DFT results

At the r2SCAN+rVV10 level, Br8Ca3Sn [R-3m] shows an in-plane (ab) hole effective mass of 2.0 m_0.
According to r2SCAN+rVV10, BrCl4In [C2/c] has a V/N of 32.1 Å³/atom.
According to r2SCAN+rVV10, C16H12N2O2 [P-1] has an elastic tensor component C24 of -8.9 GPa, an elastic tensor component C25 of 0.2 GPa, an elastic tensor component C26 of 3.4 GPa, an elastic tensor component C34 of -5.3 GPa, an elastic tensor component C35 of 3.6 GPa and an elastic tensor component C36 of -2.7 GPa.
At the DFT-HSE06 level, Ni3(O2)4 [R-3] shows a computed spin-resolved band gap (one channel) of 3.85 eV.
According to DFT-r2SCAN, Ca6IrZn2 [P21/c] has a ⟨V_Bader⟩(Ca) of 20.3 Å³, a ⟨V_Bader⟩(Ir) of 48.0 Å³ and a ⟨V_Bader⟩(Zn) of 56.4 Å³.
According to DFT-HSE06, a (10-10)-oriented surface of Ba3O9TiZr2 [P-3m1] (terminated by half a layer of O over BaZrO, 2 O and BaZrO, from the bulk band edges) has a surface ionisation energy of 7.12 eV.
At the DFT-PBEsol level, Au4CuGa [Cmmm] shows a DOS within ~0.2 eV of E_F of 0.304 states/eV per atom.
According to DFT-r2SCAN, ordered Hf0.5Ti0.5TaB2 [Pmm2] has a total magnetic moment per atom of 0.00 μB/atom.
According to r2SCAN with spin–orbit coupling, CaNa4Si2Te6 [C2] has a valence-band spin splitting of 22 meV, a coefficient α of the SOC-induced valence-band spin splitting of 0.17 eV Å and a spin-splitting energy ΔE (CB) of 27 meV.
According to optB88-vdW, Rh2RuSn3U3 [P-6] ((0001) biaxial strain, ε_∥ = +1.5%, ε_⊥ = 0) has a DOS within ~0.2 eV of E_F of 1.631 states/eV per atom, a spin polarisation of the electronic states near the Fermi level of 83.04 % and a largest atomic spin magnetic moment of 1.908 μB.
At the r2SCAN+U level, Ba4CaCu2F28V4 [C2] shows an unsigned quadrupole coupling constant (QCC) of Cu of 86.3 MHz and a highest zero-field quadrupole resonance frequency of the Cu nuclei of 43.8 MHz.
According to r2SCAN+D4, AlMgSrZn [F-43m] (at 1.5 GPa) has a V/N of 22.4 Å³/atom.
At the r2SCAN with HSE06 band edges level, a Zn-on-Au antisite (ZnAu) in Au2F8Zn [P21/c] (in the growth environment that most promotes this defect) (remark: further charges may be stable) shows a charge-state 0 formation energy (E_F at the VB maximum) of 1.32 eV and a charge-state -1 formation energy (E_F at the VB maximum) of 3.62 eV.
At the DFT-r2SCAN level, the 237Np Mössbauer spectrum of RbNp(SO4)2 [P21/c] shows a Np isomer shift relative to NpAl2 of 38 mm/s.
At the r2SCAN+U and PBEsol+U level, hexagonal FeO3Tm [P63cm] (remark: signs depend on the cell's orientation) shows a piezoelectric coefficient d15 of 0.7 pC/N, a piezoelectric coefficient d31 of 0.2 pC/N and a piezoelectric coefficient d33 of -0.5 pC/N.
According to rev-vdW-DF2, ordered Hf0.5Ti0.5SiS4 [I-4m2] (uniaxial strain ∥ [100]: -2.25%, transverse dimensions constant) has a computed energy band gap of 0.94 eV.
At the DFT-PBEsol level, GeO8Zr3 [I-42m] shows an average electronic part of the relative permittivity of 5.253, a n_avg (long-wavelength limit, mean over directions) of 2.292 and an extraordinary minus ordinary refractive index of -0.091.
According to DFT-r2SCAN, C4Ti3V [Cmmm] has a phonon free energy F_ph(50 K) of 82 meV atom⁻¹, a phonon free energy F_ph(100 K) of 82 meV atom⁻¹, a phonon free energy F_ph(200 K) of 77 meV atom⁻¹, a phonon free energy F_ph(298 K) of 67 meV atom⁻¹ and a phonon free energy F_ph(1000 K) of -137 meV atom⁻¹.
At the DFT-r2SCAN level, CuB2S4O16 [P-1] shows a modulus of rigidity (G) of 20.0 GPa, an E of 49.3 GPa, a Poisson coefficient of 0.23, a mass density of 2.84 g/cm³, a bulk modulus of 25.4 GPa and a universal anisotropic index of 3.4.
At the DFT-r2SCAN level, Ga4Sb2SeSn [I-4] shows a modulus of rigidity (G) of 31 GPa and an E of 77 GPa.
At the r2SCAN+rVV10 with HSE06 band edges level, ZnTe(110) covered by Ni2Si(001) (remark: this method failed a lab check: a barrier's change between two metals on one substrate) shows an n-SBH of 0.96 eV and a p-SBH of 1.07 eV.
At the DFT-r2SCAN level, Pt3Sb2 [Ibam] shows a L* value of 78, a CIE 1976 a* coordinate of 1, a CIELAB yellow-blue coordinate b* of 3 and a chroma in the CIE L*a*b* colour space of 4.
At the DFT-r2SCAN level, ordered RuCuZn1.5Cd0.5 [Fmmm] (biaxially strained by +1% in the (001) plane) shows a V/N of 13.9 Å³/atom.
At the DFT-r2SCAN level, Al3Mn4V2 [P-3m1] shows an electric field gradient (EFG) V_zz at vanadium nuclei of 1.35 ×10²¹ V/m², an EFG asymmetry parameter η at the V site of 0.00, an unsigned quadrupole coupling constant (QCC) of V of 1.69 MHz and a highest zero-field quadrupole resonance frequency of the V nuclei of 0.363 MHz.
According to DFT-r2SCAN, CGe6V10 [P-31m] (remark: metallic, and in good metals electrons carry most of the heat) has a B/G of 1.42, a longitudinal sound velocity of 6.81 km/s, a shear sound velocity of 4.10 km/s, an average sound velocity of 4.54 km/s, a Θ_D of 573 K and a κ_L,min of 1.5 W/(m K).
According to an estimate of Ce³⁺'s light (r2SCAN+U ΔSCF and a learned potential's force constants), Ba3Sc4O9 [R-3m] has an estimated Stokes shift for trivalent cerium of 0.45 eV and an estimated FWHM of each of the two Ce³⁺ emission bands at 300 K of 278 meV.
According to DFT-r2SCAN, Ag6AuSn [Pmm2] has a plasma frequency ω_p of 6.31 eV, a v_F,rms of 10.2 ×10⁵ m/s, a ρ_0λ product of 13.3 ×10⁻¹⁶ Ω m², a minimum plasma energy ħω_p of 5.31 eV, a largest principal value of ω_p of 7.12 eV and a ρλ product along the best axis of 10.9 ×10⁻¹⁶ Ω m².
At the DFT-r2SCAN level, NbNi4Pd4Sn8Zr7 [Imm2] shows a formation energy of -0.73 eV/atom.
At the DFT-PBEsol level, AgLuP2 [P4/nmm] shows a min. optical phonon freq. at Γ (imag. as negative) of -134.9 1/cm.
According to r2SCAN+rVV10 with HSE06 band edges, H in an interstitial position (H_i) in Nb2Se9 [P-1] has an acceptor ionization energy (−/0) of 0.59 eV and a (−/0) defect level below the bottom of the conduction band of 0.89 eV.
At the HISS level, Fe3InPt4 [Pmmm] shows a computed energy band gap of 0.00 eV.
According to DFT-r2SCAN, GaLa8Zn2 [C2/m] has a lanthanum 5d density of states at the Fermi energy per eV per lanthanum atom of 0.91, a lanthanum 4f density of states at the Fermi energy per eV per lanthanum atom of 0.11, a zinc 3d density of states at the Fermi energy per eV per zinc atom of 0.011, a gallium 4s density of states at the Fermi energy per eV per gallium atom of 0.033 and a gallium 4p density of states at the Fermi energy per eV per gallium atom of 0.51.